According to at 1064 nm, r²SCAN carried to HSE06's gap by Miller's rule, Sr2(BH4)I3 (Pm) (wavelength: 1064) has an effective NLO coefficient at 1064 nm for optimised phase-matching angles of 1.70 pm/V, a phase-matched second-harmonic figure of merit d_eff²/n³ at a fundamental wavelength of 1064 nm of 0.529 pm²/V², a Kurtz–Perry effective NLO coefficient d_KP at a fundamental wavelength of 1064 nm of 1.21 pm/V and a largest nonlinear optical coefficient d at 1064 nm with all waves polarised in the same direction of 1.82 pm/V.